DFT results

With PBEsol+D3(BJ), we obtain for CsAuO2 in C2/m (remark: doubtful: it relaxed to a cell whose proportions differ from the given one's by over 8%) a calculated band gap of 0.77 eV.

Calculations on Y6N5 in C2/m with DFT (r2SCAN) yield a calculated band gap of 0.00 eV.